DFT results

InAl3As4 in Amm2 was studied in CHGNet 0.3.0 (machine-learned potential), where its volume of the conventional unit cell equals 399.1 Å³ and its number of atoms in the cell equals 16. Ni2GeSi in Pmc21 was studied in PBEsol, where its unit-cell volume equals 99.98 Å³ and its number of formula units Z equals 2. Within PBEsol, LaFeSi2 in C2/m is found to have a unit-cell volume of 141.1 Å³, a number of atoms in the cell of 8 and a volume per atom of 17.64 Å³. Within PBE, AgMnAsS3 in Cc (remark: not the ground state) is found to have a cell volume V of 533.3 Å³, a number of formula units Z of 4 and a volume per atom of 22.22 Å³. intermetallic Pt5Sn2 in P4/mmm was studied in MACE-MPA-0 (machine-learned potential), where its cell volume (Z = 1) equals 126.3 Å³ and its volume per atom equals 18.04 Å³. copper gold selenide (CuAuSe3) in C2/c was studied in r2SCAN, where its cell volume equals 982.0 Å³, its number of formula units Z equals 8 and its volume per atom equals 24.55 Å³. LaAlO3 in I4/mcm was studied in r2SCAN, where its unit cell volume equals 218.0 Å³ and its number of atoms in the cell equals 20. CrB-type yttrium monosilicide in Cmcm was studied in revTPSS, where its unit cell volume equals 170.6 Å³, its number of formula units Z equals 4 and its volume per atom equals 21.33 Å³. B2NSb in R3m was studied in PBE, where its unit-cell volume (hexagonal axes, Z = 3) equals 147.6 Å³. Ca2FeMoO6 in P21/c was studied in r2SCAN, where its unit cell volume (Z = 2) equals 228.8 Å³ and its volume per atom equals 11.44 Å³. lanthanum yttrium gallium oxide (LaYGa2O6) in R32 was studied in SevenNet-l3i5 (machine-learned potential), where its unit cell volume (hexagonal axes) equals 354.1 Å³, its number of formula units Z equals 3 and its volume per atom equals 11.80 Å³. RbZr2Ti4Si10AsTe in Imm2 was studied in r2SCAN, where its unit cell volume (Z = 2) equals 659.7 Å³. Within LDA, Sc2PBi in P63/mmc (remark: doubtful: it relaxed to a cell whose proportions differ from the given one's by over 8%) is found to have a volume of the unit cell of 169.3 Å³, a number of formula units Z of 2 and a volume per atom of 21.16 Å³. Within r2SCAN, scandium carbide (Sc3C2) in C2/m is found to have a conventional cell volume (Z = 4) of 320.0 Å³. Within r2SCAN+U, francium plutonium oxide (Fr4PuO5) in I4 is found to have a unit cell volume of 518.4 Å³ and a number of formula units Z of 2. cerium orthovanadate (CeVO4) in I4_1/amd was studied in r2SCAN+U, where its unit cell volume equals 355.9 Å³ and its number of atoms in the cell equals 24. In4Se3S in P6_3/mmc was studied in r2SCAN+rVV10, where its conventional cell volume equals 922.2 Å³ and its number of formula units Z equals 4. Ba2GeTe3 in P-3m1 was studied in PBE, where its unit cell volume (12 atoms) equals 456.6 Å³. Within PBEsol, RuCo2Ni2RhAl6 in Pmm2 is found to have a volume of the conventional unit cell (Z = 1) of 145.3 Å³. palladium(II) selenide (PdSe) in P6_3/mmc was studied in PBE, where its unit cell volume (Z = 2) equals 75.09 Å³. Mg6STe5 in C2/m was studied in HSE06, where its unit cell volume equals 588.7 Å³ and its number of formula units Z equals 2. V3ReW2P6 in P-31m was studied in r2SCAN, where its volume of the conventional unit cell (12 atoms) equals 164.3 Å³ and its volume per atom equals 13.69 Å³. lanthanum platinum arsenide (LaPtAs) in I4_1md was studied in BEEF-vdW, where its conventional cell volume equals 279.6 Å³, its number of formula units Z equals 4 and its volume per atom equals 23.30 Å³. Within RPBE, lutetium iron oxide (LuFe2O4) in R-3m is found to have a conventional cell volume (hexagonal axes, 21 atoms) of 266.1 Å³.